Al3MgN5Zr (R3m, no. 160) by DFT-r2SCAN => volume 11.0 Å³ per atom
Ba5SnTe6 (C2/m, no. 12), F replacing Te, on the 8j site with fractional coordinates 0.24, 0.34, 0.74 by r²SCAN+rVV10 with HSE06 band edges => transition level above valence band (+1/0) 1.95 eV, transition level below conduction band (+1/0) 0.35 eV, transition level above valence band (0/-1) 2.13 eV, transition level below conduction band (0/-1) 0.16 eV